Formula & Space group & Theory & Volume [Å3/atom] \\
\hline
trigonal Hg$_{2}$Cd$_{4}$S$_{3}$Se$_{3}$ & P3m1, #156 & SOGGA & 26 \\
KNaPbCl6 & P-31c & r2SCAN+rVV10 & 30 \\
monoclinic Na$_{2}$LaSbTe$_{2}$S$_{2}$ & P2/m, #10 & HSE06 & 29 \\
Cs₃F₇Th & Cm, monoclinic & r²SCAN & 25 \\